First-principles data

Task: estimate the r2SCAN+U+rVV10 result for triclinic C₂H₉CoNO₇P₂ (P1̄, #2).
Answer: shear modulus G 23.2 GPa, Young's modulus (Y) 58.6 GPa, Poisson's ratio σ 0.27, calculated density 2.42 g/cm³, B 37.0 GPa and A^U 2.1

Q: What does r²SCAN give for orthorhombic Ni₁₄PtAu (Amm2, #38)?
A: The μ_0M is 0.68 T and the electron spin polarisation at ε_F is -65 %.

Q: What does HSE give for monoclinic AgCuIn₂Te₂Se₂ (C2, #5)?
A: The calculated minimum direct band gap is 0.78 eV, the calculated E_g^SOC is 0.61 eV and the calculated lowest direct bandgap including spin-orbit interaction is 0.61 eV.

Task: estimate the r²SCAN result for triclinic Ba₂Al₃O₆F (P1̄, #2).
Answer: number of electrons in occupied 2p states per F atom 5.8 and fluorine 2p band centre (filled states only, valence band top at zero) -2.44 eV